Compound; Symmetry; Functional; Calculated band gap energy E_g of the free-standing monolayer [eV]
C₇H₁₄AgF₃O₃S₄Si; #4; HSE06; 4.64
CuAsBr; #166; HSE06; 0.64
LiPdCl4; P-1; HSE06; 1.96
Ca₂GeBr₆; #162; HSE06; 4.61
discandium trisulfide (Sc₂S₃); #166; HSE06; 2.99